PBEsol predicts that Nb6GaSn [Pm-3, cubic] has a unit-cell volume (Z = 1) of 139.8 Å³ and a volume per atom of 17.48 Å³.

r2SCAN predicts that ReMnCo2 [Cmcm, orthorhombic] has a volume of the unit cell of 199.7 Å³ and a number of formula units Z of 4.

r2SCAN predicts that Cd3SnP2Se2 [P-4m2, tetragonal] has a cell volume of 216.7 Å³, a number of atoms in the cell of 8 and a volume per atom of 27.09 Å³.

r2SCAN-L gives TiTa2Si2 [P4/mbm, tetragonal] a cell volume of 153.9 Å³, a number of formula units Z of 2 and a volume per atom of 15.39 Å³.

PBE predicts that KCaGeSe3 [Cm, monoclinic] has a volume of the conventional unit cell of 742.6 Å³ and a number of atoms in the cell of 24.

PBEsol gives Hf2NbGe [P4/mmm, tetragonal] a unit-cell volume (4 atoms) of 73.57 Å³.

PBE gives Li2AlB2 [P-6m2, hexagonal] a volume of the unit cell (5 atoms) of 62.05 Å³.

r2SCAN+rVV10 gives Ag3NbTe4 [P-43m] a volume of the conventional unit cell (Z = 1) of 254.4 Å³.

r2SCAN gives CaMn3GaGe [P-6m2] a conventional cell volume (6 atoms) of 108.4 Å³.

r2SCAN gives Y3Fe2C3 [I4/mmm, tetragonal] a volume of the conventional unit cell (Z = 2) of 257.6 Å³ and a volume per atom of 16.10 Å³.

r2SCAN+rVV10 predicts that ScCuZn [Cmcm, orthorhombic] has a unit-cell volume of 189.7 Å³, a number of formula units Z of 4 and a volume per atom of 15.81 Å³.

r2SCAN gives cubic AlPt3 a unit cell volume of 58.83 Å³ and a number of formula units Z of 1.

r2SCAN predicts that Ga3Si5P2 [I-4m2, tetragonal] has a cell volume V of 410.8 Å³, a number of atoms in the cell of 20 and a volume per atom of 20.54 Å³.

vdW-DF-cx gives HfNbSi2C4 [P3m1, trigonal] a unit cell volume (Z = 1) of 101.0 Å³.

rVV10 predicts that HfWSe4 [P2/m, monoclinic] has a unit cell volume (6 atoms) of 139.0 Å³.

LDA gives alpha-hafnium nitride bromide a unit cell volume of 120.1 Å³, a number of formula units Z of 2 and a volume per atom of 20.01 Å³.

PET-OMat-S (machine-learned potential) predicts that Sc2Ni2SnSe [R3m] has a cell volume V (hexagonal axes, Z = 3) of 328.3 Å³ and a volume per atom of 18.24 Å³.

r2SCAN gives tristrontium tungstate [R-3, rhombohedral] a unit cell volume (hexagonal axes, Z = 6) of 960.0 Å³ and a volume per atom of 16.00 Å³.

vdW-DF3-opt1 predicts that CoNiAgAl3 [I4/mmm, tetragonal] has a cell volume V (Z = 4) of 312.6 Å³ and a volume per atom of 13.03 Å³.

PBEsol predicts that GaIn3As2Sb2 [P3m1, trigonal] has a cell volume V of 240.0 Å³, a number of formula units Z of 1 and a volume per atom of 30.00 Å³.

r2SCAN+U gives KLuTi2O6 [R-3] a unit-cell volume (hexagonal axes) of 783.0 Å³, a number of atoms in the cell of 60 and a volume per atom of 13.05 Å³.

r2SCAN gives Ta11Mo [Cmmm, orthorhombic] a unit cell volume (Z = 2) of 429.0 Å³.

HSE06 gives Pb2Ge7Si [Imm2, orthorhombic] a unit cell volume of 514.8 Å³ and a number of formula units Z of 2.

SG4 gives CsYO2 [R-3m, rhombohedral] a unit-cell volume (hexagonal axes, Z = 3) of 216.4 Å³.

r2SCAN predicts that Li4Mn3H2S6 [C2] has a unit-cell volume (Z = 2) of 543.0 Å³.

r2SCAN predicts that Li2MgI4 [Cmmm] has a unit-cell volume of 431.0 Å³ and a number of formula units Z of 2.

HSE06 gives ordered InP0.8Sb0.2 [R3m, rhombohedral] a cell volume V (hexagonal axes, 30 atoms) of 822.4 Å³.

EAM (force field) predicts that CuZr [Cmcm] (remark: doubtful: it relaxed to a cell whose proportions differ from the given one's by over 8%) has a cell volume V (Z = 4) of 145.5 Å³.

r2SCAN+rVV10 predicts that BaScSn [I4/mmm, tetragonal] has a conventional cell volume of 407.2 Å³ and a number of atoms in the cell of 12.

MACE-MPA-0 (machine-learned potential) gives MgBi2S6 [C2/m, monoclinic] a volume of the unit cell of 444.7 Å³ and a number of formula units Z of 2.

LDA gives CdGeSe [P3m1] a cell volume (3 atoms) of 63.32 Å³ and a volume per atom of 21.11 Å³.

r2SCAN predicts that MgNi [P6_3/mmc, hexagonal] has a conventional cell volume of 171.1 Å³ and a number of atoms in the cell of 12.